First-principles data

Task: estimate the HSE06 result for Al–Si–La–O–N glass (23.5 at.% Al, 15.3 at.% Si, 2.5 at.% La, 37 at.% O and 21.7 at.% N) (remark: a learned potential made the glass).
Answer: computed bandgap energy with band tails included 4.108 eV

Task: estimate the r2SCAN result for Si–Al–O–N glass (29 at.% Si, 9.2 at.% Al, 42.1 at.% O and 19.8 at.% N) (remark: a learned potential made the glass).
Answer: computed bandgap energy with band tails included 3.957 eV

Q: What does HSE06 give for Si–Mg–Y–O glass (27.7 at.% Si, 5.3 at.% Mg, 2.5 at.% Y and 64.5 at.% O) (remark: a learned potential made the glass)?
A: The computed bandgap energy with band tails included is 5.780 eV.

Task: estimate the HSE06 result for Mg–Si–O–N glass (20.4 at.% Mg, 20.4 at.% Si, 55 at.% O and 4.1 at.% N) (remark: a learned potential made the glass).
Answer: computed bandgap energy with band tails included 4.817 eV

Q: What does HSE06 give for Al–Si–O–N glass (21.4 at.% Al, 17.5 at.% Si, 49.5 at.% O and 11.6 at.% N) (remark: a learned potential made the glass)?
A: The computed bandgap energy with band tails included is 4.683 eV.

Q: What does HSE06 give for amorphous Al45Si36La19 oxide (remark: a learned potential made the glass)?
A: The computed bandgap energy with band tails included is 5.551 eV.